Calculated properties

r2SCAN meta-GGA run on Sc6Rh2O in P21/c finished: conventional cell volume (Z = 2) = 329.8 Å³
r2SCAN meta-GGA run on BaBi2O4 in Cmcm finished: cell volume (28 atoms) = 487.0 Å³
GGA-PBEsol run on HgGa2Se2Te2 in C2 finished: conventional cell volume = 397.2 Å³, number of formula units Z = 2
r²SCAN+D3(BJ)-ATM run on Td-tungsten diselenide finished: cell volume V (Z = 4) = 257.8 Å³
GGA-PBE run on BaAl2PbO6 in P4/mmm finished: unit cell volume = 115.8 Å³, number of atoms in the cell = 10, volume per atom = 11.58 Å³
r²SCAN+U run on CaCo6O12 in C2/c finished: unit-cell volume = 867.9 Å³, number of atoms in the cell = 76
Stillinger-Weber (force field) run on Cd2SSe in P3m1 finished: unit cell volume = 104.9 Å³, number of formula units Z = 1, volume per atom = 26.23 Å³
r2SCAN meta-GGA run on KNaLaTaO5 in P4/nmm finished: conventional cell volume (Z = 2) = 278.5 Å³
r2SCAN meta-GGA run on Sr2ZnSiS5 in Pbca finished: volume of the conventional unit cell = 1704 Å³, number of formula units Z = 8, volume per atom = 23.66 Å³
SevenNet-0 (machine-learned potential) run on GaAlSbBi in Pmm2 finished: volume of the conventional unit cell (Z = 1) = 127.3 Å³, volume per atom = 31.84 Å³
r²SCAN+rVV10 run on In2ZrBr6 in Fm-3m finished: conventional cell volume = 1135 Å³, number of atoms in the cell = 36
r2SCAN meta-GGA run on NaAgCl3 in R-3c finished: cell volume V (hexagonal axes, 30 atoms) = 709.5 Å³
DFT-LDA run on Hg2PbP2 in P-4m2 finished: unit-cell volume = 111.2 Å³, number of atoms in the cell = 5
r2SCAN meta-GGA run on CuGaAl6 in P4/mmm finished: unit-cell volume (Z = 1) = 122.8 Å³
r2SCAN meta-GGA run on Y4Ni2InGe4 in C2/m finished: unit cell volume (Z = 2) = 436.3 Å³
r2SCAN meta-GGA run on CaBiO2Br in I4mm finished: unit cell volume (Z = 2) = 197.8 Å³
HSE06 hybrid DFT run on ordered Ga0.2Al0.8P in Cm finished: volume of the conventional unit cell (40 atoms) = 820.8 Å³
r²SCAN+rVV10 run on La2In2Br in P63/mmc finished: conventional cell volume (10 atoms) = 304.6 Å³, volume per atom = 30.46 Å³
HSE06 hybrid DFT run on W2Ir3Ru3 in P-3m1 finished: volume of the unit cell (Z = 2) = 224.2 Å³
DFT-LDA run on NiIn4 in Pm-3m finished: volume of the unit cell (5 atoms) = 116.3 Å³, volume per atom = 23.27 Å³
MACE-MPA-0+D3(BJ) (machine-learned potential) run on Na2Li2ZrS3O in Cm finished: unit-cell volume = 307.5 Å³, number of atoms in the cell = 18
r²SCAN+rVV10 run on Ba2SbBr in R-3m finished: unit-cell volume (hexagonal axes) = 498.6 Å³, number of formula units Z = 3
r2SCAN meta-GGA run on Y2CoGa10 in I4/mmm finished: conventional cell volume = 472.2 Å³, number of formula units Z = 2, volume per atom = 18.16 Å³
PET-MAD-S 1.6 (machine-learned potential) run on WMo in Cmmm finished: volume of the unit cell = 63.44 Å³, number of formula units Z = 2, volume per atom = 15.86 Å³
HSE06 hybrid DFT run on Cr3Fe in P63/mmc (remark: doubtful: it relaxed to a cell whose proportions differ from the given one's by over 8%) finished: volume of the conventional unit cell (Z = 2) = 88.21 Å³
r2SCAN meta-GGA run on Lu3Pt2Ga9 in Immm finished: unit-cell volume (Z = 2) = 495.0 Å³
PET-OMat-S (machine-learned potential) run on La2Mn17 in R-3m finished: unit-cell volume (hexagonal axes) = 778.5 Å³, number of formula units Z = 3
PBE0 run on C15 GdIr2 finished: unit cell volume = 430.6 Å³, number of formula units Z = 8
GGA-PBEsol run on MoCr8 in I4/mmm finished: cell volume V = 209.8 Å³, number of formula units Z = 2
Tersoff (force field) run on ordered Si0.5Ge0.5 in P-6m2 finished: unit cell volume = 170.2 Å³, number of atoms in the cell = 8, volume per atom = 21.28 Å³
PET-MAD-S 1.6 (machine-learned potential) run on MgPb in R-3m (remark: doubtful: it relaxed to a cell whose proportions differ from the given one's by over 8%) finished: conventional cell volume (hexagonal axes, 6 atoms) = 156.4 Å³, volume per atom = 26.07 Å³
GGA-PBE run on CeCuAs2 in P4/nmm finished: unit-cell volume (8 atoms) = 158.0 Å³